DFT results

Formula; Symmetry; Theory; Result
Pd4V2Si3; Amm2; r²SCAN; "unit cell volume (Z = 2) 252.2 Å³; volume per atom 14.01 Å³"
PdWGe; P4/nmm; rev-vdW-DF2; "conventional cell volume 98.42 Å³; number of atoms in the cell 6"
NdAgOS; P4/nmm; r²SCAN; "conventional cell volume 146.0 Å³; number of atoms in the cell 8; volume per atom 18.25 Å³"
Ni5Fe2; C2/c; r²SCAN; "volume of the unit cell 306.3 Å³; number of atoms in the cell 28"
Co2AgNi; P4/mmm; EAM (force field); volume of the unit cell (Z = 1) 51.49 Å³
Al2PSb; P3m1; GGA-PBEsol; "volume of the unit cell 98.36 Å³; number of atoms in the cell 4"
Ru (elemental ruthenium); Fm-3m; GGA-PBE; "unit cell volume (4 atoms) 54.89 Å³; volume per atom 13.72 Å³"
CdBa2F6; I4/mmm; vdW-DF2; "unit cell volume 312.7 Å³; number of atoms in the cell 18"
AlGa4As3Sb2; Cm; PET-OMAD-S+D3(BJ) (machine-learned potential); "unit-cell volume 482.3 Å³; number of formula units Z 2; volume per atom 24.12 Å³"
La2SSe2; Cmcm; DFT-LDA; "cell volume V 540.4 Å³; number of formula units Z 4"
RuTa2N3; P-62m; GGA-PBE; "volume of the unit cell 67.23 Å³; number of formula units Z 1; volume per atom 11.21 Å³"
LaPbO2Cl; I4mm; r²SCAN; volume of the unit cell (10 atoms) 209.8 Å³
Pt2SnTiS8; C2/m; PET-OMAD-S+D3(BJ) (machine-learned potential); "unit cell volume 454.9 Å³; number of formula units Z 2"
HfNb4Si2Sb; I4/mcm; r²SCAN; "cell volume V 559.7 Å³; number of atoms in the cell 32; volume per atom 17.49 Å³"
GaRhTa; Pnma; GGA-PBEsol; volume of the unit cell (Z = 4) 182.6 Å³
Ga3As2N; Cmc21; PET-OMat-S (machine-learned potential); "cell volume 451.8 Å³; number of formula units Z 4; volume per atom 18.82 Å³"
PtIrMoTa; Pmmm; r²SCAN; unit cell volume (4 atoms) 61.60 Å³
MgCa3O4; Pm-3m; GGA-PBEsol; "unit-cell volume 102.0 Å³; number of atoms in the cell 8; volume per atom 12.74 Å³"
Ti2ZnMgO6; R3; r²SCAN; "unit cell volume (hexagonal axes) 308.1 Å³; number of formula units Z 3"
akimotoite (magnesium metasilicate); -; GGA-PBEsol; cell volume (hexagonal axes, Z = 6) 268.6 Å³
In3Pd; Pmmn; r²SCAN; cell volume (Z = 2) 178.4 Å³
CdZn3SSeTe2; Cm; GGA-PBEsol; "volume of the unit cell 408.7 Å³; number of formula units Z 2; volume per atom 25.54 Å³"
SrCu2ZnO4; P4/mmm; HSE; "cell volume V (Z = 1) 109.1 Å³; volume per atom 13.64 Å³"
BiPr2N; P4/nmm; r²SCAN; unit cell volume (Z = 2) 216.1 Å³
HgF2 (mercury difluoride); P4/nmm; r²SCAN+D4; cell volume (6 atoms) 80.10 Å³
LiGdF4 (lithium gadolinium tetrafluoride); I41/a; revPBE+D3; "cell volume V 304.8 Å³; number of formula units Z 4"
Sn2CSi; P3m1; GGA-PBEsol; "volume of the conventional unit cell 153.4 Å³; number of atoms in the cell 8"
SnGe; R3m; PET-OMat-S (machine-learned potential); "volume of the conventional unit cell (hexagonal axes) 909.4 Å³; number of formula units Z 15"
Ga5NiMoTi; Pmm2; PET-OMat-S (machine-learned potential); "unit cell volume 119.6 Å³; number of formula units Z 1"
3R-niobium(IV) selenide; -; r²SCAN+rVV10; "cell volume (hexagonal axes, Z = 3) 202.4 Å³; volume per atom 22.49 Å³"
double perovskite MoMgBa2O6; -; MS0; "cell volume (40 atoms) 532.3 Å³; volume per atom 13.31 Å³"
RbNbP2O8; C2/c; r²SCAN; unit-cell volume (Z = 4) 765.1 Å³